First-principles data

When Sr2FeSbO6 (P-1) is calculated with r2SCAN + spin-orbit coupling, the magnetocrystalline anisotropy energy is 0.012 meV per magnetic atom.
When manganese sulfate (F-43m, No. 216) is calculated with r2SCAN + spin-orbit coupling, the magnetocrystalline anisotropy energy is -0.028 meV per magnetic atom.